Calculated properties

We ran HSE06@PBE on trigonal InAlAsP(11-20) (space group P3m1, no. 156) (4.1 Å thin film) and found that its calculated band-gap energy is 2.73 eV.
We ran GLLB-SC on trigonal CdZnTe2 (space group P3m1, no. 156) and found that its calculated band-gap energy is 1.20 eV.